tetragonal Fe<sub>4</sub>YP<sub>2</sub> (space group P4<sub>2</sub>/mnm) / r²SCAN / nearest-neighbour bond length d(Fe–P): 2.37 angstrom / nearest-neighbour bond length d(Y–P): 2.87 angstrom